crystal, space group, method, result
tetragonal BrFRb, I4/mmm, DFT (r2SCAN), conventional cell volume 320.7 Å³; number of formula units Z 4
molybdenum (Mo), -, DFT-PBEsol, cell volume 30.60 Å³; number of atoms in the cell 2